Simulation summary

At the HSE06 + spin-orbit coupling level, PtP2S6 (C2, monoclinic) shows an intrinsic carrier density at 900 K of 3.9e+15 cm^-3.
At the r²SCAN + spin-orbit coupling level, Zn2Sn2AsP3 (C2) (remark: The undoped crystal's own electrons and holes change the coefficient by 10 μV/K or more up to 10¹⁸ per cm³ at 900 K, and the second set's often at heavier doping and lower temperature too. Those values hang on the gap, and on giving electrons and holes the same relaxation time. r2SCAN usually makes a gap too narrow. HSE06 gives these bands a gap of 1.37 eV) shows an intrinsic carrier density at 600 K of 9.1e+14 cm^-3 and an intrinsic carrier density at 900 K of 5.9e+16 cm^-3.
According to HSE06 + spin-orbit coupling, Hg3BeS4 (I-42m, tetragonal) has an intrinsic carrier density at 900 K of 7.5e+15 cm^-3.
At the r²SCAN + spin-orbit coupling level, Cu3NbO4 (I-42m) (remark: The undoped crystal's own electrons and holes change the coefficient by 10 μV/K or more up to 10²¹ per cm³ at 300 K, up to 10²¹ at 600 K and up to 10²¹ at 900 K, and the second set's often at heavier doping and lower temperature too. Those values, of which some even have their sign reversed, hang on the overlap, and on giving electrons and holes the same relaxation time. r2SCAN can close a real gap. HSE06 gives these bands a gap of 1.35 eV) shows an intrinsic carrier density at 300 K of 5e+19 cm^-3, an intrinsic carrier density at 600 K of 1.4e+20 cm^-3 and an intrinsic carrier density at 900 K of 2.5e+20 cm^-3.
According to HSE06 + spin-orbit coupling, InAlSb2 (P-4m2) has an intrinsic carrier density at 600 K of 5.3e+14 cm^-3 and an intrinsic carrier density at 900 K of 4.1e+16 cm^-3.